Cs4MgBi2 (space group Pbca) by r2SCAN -> unit cell volume 1503 Å³, number of formula units Z 4
Sr24W7PO48 (space group No. 2) by r2SCANh -> unit cell volume 1119 Å³, number of atoms in the cell 80
ZrTaTi2Ge2 (space group No. 99) by PBEsol -> unit cell volume (Z = 1) 100.0 Å³
orthorhombic Ruddlesden–Popper La4Ni3O10 (space group No. 64) by r2SCAN -> unit cell volume 828.2 Å³, number of formula units Z 4